crystal  symmetry  case  functional  remark  result
hexagonal In1 Nb1 S2  P-6m2, no. 187  (11-20) facet, 8.2-Å-thick slab  HSE12s  -  calculated band gap 0.00 eV
Fm-3m ScSe(100) on P41212 TeO2(100)  -  -  r²SCAN+rVV10  -  shortest interfacial contact distance 1.83 Å; dipole potential step across the interface -0.52 eV
orthorhombic Ba1 Cl1 F2 Li1  Cmcm, no. 63  -  r²SCAN shifted to the HSE06 gap  -  RI at 589 nm (along a) 1.64; refractive index n_b at 589 nm 1.64; refractive index along the c axis at 589 nm 1.62
triclinic Bi4 Nb2 O11  P-1, no. 2  CB electrons  r²SCAN with spin–orbit coupling  -  Seebeck coefficient at 300 K and a carrier concentration of 1e+18 cm⁻³ -627 μV/K; Seebeck coefficient at 300 K and a carrier concentration of 1e+19 cm⁻³ -429 μV/K; Seebeck coefficient at 300 K and a carrier concentration of 1e+20 cm⁻³ -234 μV/K; Seebeck coefficient at 300 K and a carrier concentration of 1e+21 cm⁻³ -54 μV/K
Ba4Zn2Al3  C2/m  -  r2SCAN meta-GGA  -  main component V_zz of the EFG tensor at Zn -3.63 ×10²¹ V/m²; magnitude of the Zn quadrupole coupling constant 10.7 MHz; highest nuclear quadrupole resonance frequency of zinc 3.16 MHz
rhombohedral Bi1 K1 Li6 O6  R-3m, no. 166  holes  r²SCAN with spin–orbit coupling  -  peak thermoelectric power factor per relaxation time at 300 K 41 ×10¹⁰ W/(m K² s); peak thermoelectric power factor per relaxation time at 600 K 64 ×10¹⁰ W/(m K² s); peak thermoelectric power factor per relaxation time at 900 K 71 ×10¹⁰ W/(m K² s)
cubic Ni1 Pt1 Zn2  Fm-3m, no. 225  -  r2SCAN meta-GGA  -  calculated band gap 0.00 eV
monoclinic Ni2 Y5  C2/c, no. 15  -  r2SCAN meta-GGA  -  second-order elastic constant C44 24.0 GPa; second-order elastic constant C55 21.6 GPa; second-order elastic constant C66 8.0 GPa; second-order elastic constant C15 2.9 GPa; second-order elastic constant C25 -1.5 GPa; second-order elastic constant C35 -3.1 GPa
orthorhombic As1 Bi2 Sb5 Ti4  Amm2, no. 38  -2.4% (010) biaxial strain  DFT (PBEsol)  without LO-TO splitting  highest Γ-point phonon frequency 304 1/cm
FeP2O7  P21/m  -  r²SCAN+U  -  magnetic moment per atom 0.60 μB per atom
orthorhombic Ni3 S8 Ta2  Pbam, no. 55  -  r2SCAN meta-GGA  -  hull distance 0.0 meV atom⁻¹; atomisation energy per atom 4.99 eV/atom; crystallographic density D_x 5.37 g/cm³; spin-orbit-corrected formation energy per atom -0.869 eV/atom
monoclinic HfO2  P21/c  F on O's site next to Mg on Hf's site  HSE06 hybrid DFT  the host may rearrange around F_O–Mg_Hf(+1)  total magnetic moment in charge state +1 0 Bohr magnetons